InMg3Zn2 (Cmmm) | r²SCAN | unscreened plasma energy of the conduction electrons 8.91 eV | smallest eigenvalue of the unscreened plasma frequency tensor 8.75 eV | lowest volume plasmon energy Ep 11.67 eV | −ε′/ε″ (633 nm) 1.5 | solar absorptance of an opaque sample 14 % | visible light transmission (VLT) through a 10 nm film 19 %
Mg3NiY (P2_1/m) | r²SCAN | intensity reflection coefficient at 450 nm 62 % | intensity reflection coefficient at 550 nm 65 % | intensity reflection coefficient at 633 nm 64 % | intensity reflection coefficient at 650 nm 64 %